Computed values

Y5In2O2 [#74], wavelength: 633, thickness: 10; r2SCAN, from the optical spectrum; plasma frequency of the Drude term 1.91 eV
IrGa2 [#225]; r2SCAN+rVV10, from the optical spectrum; plasma frequency of the Drude term 7.73 eV